| Crystal | Space group | System | Method | Remark | Result |
|---|---|---|---|---|---|
| Ruddlesden-Popper Sr3Fe2O6 | I4/mmm | - | r2SCAN+U | - | mean on site force constant (Sr) 119 N/m; mean on site force constant (Fe) 293 N/m; mean on site force constant (O) 152 N/m |
| WCo(11-20) | R-3m | slab thickness = 4.0 Å | r2SCAN meta-GGA | - | magnetic moment 0.78 μB per atom |
| HoB2C2 | P4/mbm | - | r2SCAN meta-GGA | - | electron phonon coupling lambda 0.51; three lowest branches share of lambda 11 %; superconducting temperature without 4f moments 2.7 K; superconducting temperature anisotropic without 4f moments 2.9 K; superconducting temperature by McMillan's formula without 4f moments 3.3 K; superconducting temperature by Allen and Dynes formula without 4f moments 3.4 K |
| WC (11-20) on a SrCO3 (001) substrate, coincidence cell 2 | - | - | r2SCAN+rVV10 | this method failed a lab check: work of separation | work of separation 1.25 J/m² |
| Na2AsH | I4mm | - | r2SCAN meta-GGA | - | r2SCAN gap without the coupling 1.49 eV |
| W3MoS2Se6 | P3m1 | biaxially strained by +1.5% in the (0001) plane | optPBE-vdW | - | energy relative to the unstrained cell 6.051 meV/atom; mean in-plane stress, positive in tension 3.111 GPa |
| HfGa | Cmcm | - | DFT (PBEsol) | - | density 11.37 g/cm³; energy above competing phases -26 meV/atom; states at Fermi level 0.50 per eV per atom |
| SrPd2In3 | Cmcm | - | r2SCAN meta-GGA | - | interband ε2 (0.5 eV) 64; interband ε2 (0.75 eV) 43; interband ε2 (1 eV) 24; interband ε2 (1.25 eV) 19; interband ε2 (1.5 eV) 19; interband ε2 (2 eV) 18 |
| Na3BaGe3 | C2/m | spin-orbit: if heavy | r2SCAN with the coupling to phonons | - | Sommerfeld coefficient γ in r2SCAN, with any correction for spin-orbit coupling 5.63 mJ/(mol K²) |
| NiPdTe3 | Pm | - | HSE06 hybrid DFT | - | theoretical band gap with spin-orbit coupling 0.00 eV |
| HfNbC2 | P4/mmm | - | r2SCAN meta-GGA | - | absorption of a small sphere in water (400 to 700 nm) 13 μm²/μm³; absorption of a small sphere in water (700 to 1350 nm) 12 μm²/μm³ |
| Yb2In3Ga | P3m1 | - | r2SCAN meta-GGA | - | states at the Fermi level 0.30 per eV per atom |